Computed values

## Co₄Ga₅Zn (P4/mmm, #123)
r²SCAN results
Curie Weiss temperature: 150 K

## Ca₂MoO₆Ta (C2/m, #12)
r2SCAN+U results
Curie Weiss temperature: -115 K